r2SCAN+rVV10 run on Hg1 I8 Tl2 (space group C2/m, no. 12) finished: energy above the convex hull = 87 meV/atom, crystal binding energy relative to isolated atoms = 1.83 eV/atom, ρ = 5.87 g/cm^3, formation energy per atom including spin-orbit coupling = -0.279 eV/atom
r2SCAN+rVV10 run on Br4 Ge1 Li1 Na1 (space group Imma, no. 74) finished: energy above the convex hull = 28 meV/atom, crystal binding energy relative to isolated atoms = 3.04 eV/atom, ρ = 3.65 g/cm^3
r²SCAN run on Hg2 O5 Pu1 (space group C2/c, no. 15) finished: energy above the convex hull = 82 meV/atom, crystal binding energy relative to isolated atoms = 3.76 eV/atom, ρ = 9.59 g/cm^3, formation energy per atom including spin-orbit coupling = -1.510 eV/atom
r2SCAN+rVV10 run on C8H5Cl2NO (space group P2_1/c, no. 14) finished: energy above the convex hull = 276 meV/atom, crystal binding energy relative to isolated atoms = 5.09 eV/atom, ρ = 1.68 g/cm^3
r²SCAN run on Ba3 Lu2 Mo1 O9 (space group P-3m1, no. 164) finished: energy above the convex hull = 0.0 meV/atom, crystal binding energy relative to isolated atoms = 6.27 eV/atom, ρ = 7.42 g/cm^3
r2SCAN+rVV10 run on Ba2 Pu1 S6 Y1 (space group P2_1/c, no. 14) finished: energy above the convex hull = 75 meV/atom, crystal binding energy relative to isolated atoms = 5.22 eV/atom, ρ = 4.91 g/cm^3, formation energy per atom including spin-orbit coupling = -2.146 eV/atom
r2SCAN+U run on Ba6 Fe4 La2 O15 (space group Cc, no. 9) finished: energy above the convex hull = 0.0 meV/atom, ρ = 5.94 g/cm^3
r²SCAN run on F6 Os1 Rb2 (space group I4/mmm, no. 139) finished: energy above the convex hull = 21 meV/atom, crystal binding energy relative to isolated atoms = 4.16 eV/atom, ρ = 4.96 g/cm^3, formation energy per atom including spin-orbit coupling = -2.497 eV/atom
r2SCAN+rVV10 run on TiS3 (space group Cmcm) finished: energy above the convex hull = 5 meV/atom, crystal binding energy relative to isolated atoms = 4.69 eV/atom, ρ = 3.17 g/cm^3 [lab value: TiS3 (P21/m): density 3.25 g/cm³ (x-ray)]
r2SCAN+rVV10 run on Cr1 Cu1 H12 N4 O4 (space group C2/c, no. 15) finished: energy above the convex hull = 70 meV/atom, crystal binding energy relative to isolated atoms = 3.77 eV/atom, ρ = 2.28 g/cm^3
r²SCAN run on Ba1 Cd2 F6 (space group P-31m, no. 162) finished: energy above the convex hull = 64 meV/atom, crystal binding energy relative to isolated atoms = 4.04 eV/atom, ρ = 4.82 g/cm^3
r2SCAN+rVV10 run on K1 Nb1 Se4 Sr1 (space group P2_1/m, no. 11) finished: energy above the convex hull = 21 meV/atom, crystal binding energy relative to isolated atoms = 4.38 eV/atom, ρ = 4.10 g/cm^3
r2SCAN+rVV10 run on TiS2 (space group P63/mmc) finished: energy above the convex hull = 27 meV/atom, crystal binding energy relative to isolated atoms = 5.18 eV/atom, ρ = 2.93 g/cm^3 [lab value: TiS2 (CdI2 type, P-3m1): cohesive energy 326.2 kcal/mol; TiS2 (P-3m1): density 3.22 g/cm³ (293 K)]
r2SCAN+rVV10 run on Rb2 S4 Te1 (space group C2/m, no. 12) finished: energy above the convex hull = 0.0 meV/atom, crystal binding energy relative to isolated atoms = 3.11 eV/atom, ρ = 3.52 g/cm^3, formation energy per atom including spin-orbit coupling = -0.754 eV/atom
r2SCAN+rVV10 run on TlScSeS (space group R3m) finished: energy above the convex hull = 20 meV/atom, crystal binding energy relative to isolated atoms = 4.60 eV/atom, ρ = 6.15 g/cm^3, formation energy per atom including spin-orbit coupling = -1.475 eV/atom
r2SCAN+rVV10 run on C8H8Ag2N4O5S (space group P-1) finished: energy above the convex hull = 308 meV/atom, crystal binding energy relative to isolated atoms = 4.68 eV/atom, ρ = 2.92 g/cm^3